DFT results

## tetragonal Ru2VNb5 [#139], ruthenium-99 Mössbauer spectra
r²SCAN results
isomeric shift of ruthenium referred to Ru metal: 0.11 mm/s
nuclear quadrupole coupling constant of ruthenium: 0.58 mm/s
Vzz(Ru): 7.45 ×10²¹ V/m²
(Vxx − Vyy)/Vzz at the Ru site: 0.39

## tetragonal RuNi3Y2P4 [#115], ruthenium-99 Mössbauer spectra
r²SCAN results
isomeric shift of ruthenium referred to Ru metal: -0.40 mm/s
nuclear quadrupole coupling constant of ruthenium: -0.59 mm/s
Vzz(Ru): -7.57 ×10²¹ V/m²
(Vxx − Vyy)/Vzz at the Ru site: 0.00

## Ca2RuZnN [P4/mmm], 99Ru Mössbauer spectrum
r²SCAN results
isomeric shift of ruthenium referred to Ru metal: -0.03 mm/s
nuclear quadrupole coupling constant of ruthenium: -1.54 mm/s
Vzz(Ru): -19.9 ×10²¹ V/m²
(Vxx − Vyy)/Vzz at the Ru site: 0.00

## cubic RuFe2Ta [#216], ruthenium-99 Mössbauer spectra
r²SCAN results
isomeric shift of ruthenium referred to Ru metal: 0.03 mm/s
nuclear quadrupole coupling constant of ruthenium: 0.00 mm/s

## tetragonal GaPtRuTi [#119], ruthenium-99 Mössbauer spectra
r²SCAN results
isomeric shift of ruthenium referred to Ru metal: -0.40 mm/s
nuclear quadrupole coupling constant of ruthenium: 0.31 mm/s
Vzz(Ru): 4.01 ×10²¹ V/m²
(Vxx − Vyy)/Vzz at the Ru site: 0.00

## SrRuGa [P4/nmm], 99Ru Mössbauer spectrum
r²SCAN results
isomeric shift of ruthenium referred to Ru metal: -0.55 mm/s
nuclear quadrupole coupling constant of ruthenium: 0.67 mm/s
Vzz(Ru): 8.71 ×10²¹ V/m²
(Vxx − Vyy)/Vzz at the Ru site: 0.00

## cubic RuMnV2 [#225], ruthenium-99 Mössbauer spectra
r²SCAN results
isomeric shift of ruthenium referred to Ru metal: 0.23 mm/s
nuclear quadrupole coupling constant of ruthenium: 0.00 mm/s

## tetragonal PbRuPu2 [#123], ruthenium-99 Mössbauer spectra
r²SCAN results
isomeric shift of ruthenium referred to Ru metal: 0.09 mm/s
nuclear quadrupole coupling constant of ruthenium: 0.39 mm/s
Vzz(Ru): 5.08 ×10²¹ V/m²
(Vxx − Vyy)/Vzz at the Ru site: 0.81

## BaCaRu2Ge2 [P4mm], 99Ru Mössbauer spectrum
r²SCAN results
isomeric shift of ruthenium referred to Ru metal: -0.47 mm/s
nuclear quadrupole coupling constant of ruthenium: 0.57 mm/s
Vzz(Ru): 7.38 ×10²¹ V/m²
(Vxx − Vyy)/Vzz at the Ru site: 0.09

## monoclinic PtRuAs6 [#12], ruthenium-99 Mössbauer spectra
r²SCAN results
isomeric shift of ruthenium referred to Ru metal: -0.35 mm/s
nuclear quadrupole coupling constant of ruthenium: -0.10 mm/s
Vzz(Ru): -1.33 ×10²¹ V/m²
(Vxx − Vyy)/Vzz at the Ru site: 0.53

## orthorhombic RuMnBi2O8 [#65], ruthenium-99 Mössbauer spectra
r²SCAN results
isomeric shift of ruthenium referred to Ru metal: -0.18 mm/s
nuclear quadrupole coupling constant of ruthenium: -0.35 mm/s
Vzz(Ru): -4.50 ×10²¹ V/m²
(Vxx − Vyy)/Vzz at the Ru site: 0.91

## cubic AlRuMnW [#216], ruthenium-99 Mössbauer spectra
r²SCAN results
isomeric shift of ruthenium referred to Ru metal: -0.06 mm/s
nuclear quadrupole coupling constant of ruthenium: 0.00 mm/s

## La2NiRuB2N2 [P-4m2], 99Ru Mössbauer spectrum
r²SCAN results
isomeric shift of ruthenium referred to Ru metal: 0.01 mm/s
nuclear quadrupole coupling constant of ruthenium: 1.12 mm/s
Vzz(Ru): 14.4 ×10²¹ V/m²
(Vxx − Vyy)/Vzz at the Ru site: 0.00

## tetragonal RuNi2Ta [#139], ruthenium-99 Mössbauer spectra
r²SCAN results
isomeric shift of ruthenium referred to Ru metal: 0.04 mm/s
nuclear quadrupole coupling constant of ruthenium: -0.98 mm/s
Vzz(Ru): -12.7 ×10²¹ V/m²
(Vxx − Vyy)/Vzz at the Ru site: 0.00

## tetragonal RuCo2ScB [#123], ruthenium-99 Mössbauer spectra
r²SCAN results
isomeric shift of ruthenium referred to Ru metal: -0.18 mm/s
nuclear quadrupole coupling constant of ruthenium: -0.80 mm/s
Vzz(Ru): -10.3 ×10²¹ V/m²
(Vxx − Vyy)/Vzz at the Ru site: 0.00

## tetragonal Ru2TbP2 [#139], ruthenium-99 Mössbauer spectra
r²SCAN results
isomeric shift of ruthenium referred to Ru metal: -0.44 mm/s
nuclear quadrupole coupling constant of ruthenium: 0.03 mm/s
Vzz(Ru): 0.43 ×10²¹ V/m²
(Vxx − Vyy)/Vzz at the Ru site: 0.00